{"compound": "PoS₂", "space_group": "P-3m1, No. 164", "method": "vdW-DF-cx", "net magnetic moment [μB per formula unit]": 0.00}